{"formula": "MnFeCo2Ni", "sg": "Fmm2", "xc": "vdW-DF2", "remark": "another spin order may be lower", "magnetic moment [μB/formula unit]": 6.70}